compound, space group, functional, result
tetragonal MnO₆SbSr₂, "I4/mmm, #139", PBE+U, unit cell volume (20 atoms) 260.2 Å³
orthorhombic La₄PbPt₃, "Pmm2, #25", DFT (PBEsol), unit cell volume (8 atoms) 210.2 Å³; volume per atom 26.28 Å³